Crystal & Space group & Theory & Result \\
\hline
TaWGe2Si2 & Amm2 & PET-MAD-S 1.6 (machine-learned potential) & unit-cell volume (Z = 2) 176.2 Å³ \\
GaKSi & No. 194 & DFT (LDA) & conventional cell volume 152.8 Å³; number of formula units Z 2 \\